formula; symmetry; functional; Bader partial charge averaged over Ni sites [e]; Bader partial charge averaged over Ge sites [e]; Bader partial charge averaged over Se sites [e]
NiGeSe; P21/c; r2SCAN meta-GGA; 0.05; 0.45; -0.50